First-principles data

Within MACE-MPA-0 (machine-learned potential), SrMnWO6 in P312 is found to have a unit cell volume of 126.2 Å³ and a number of atoms in the cell of 9.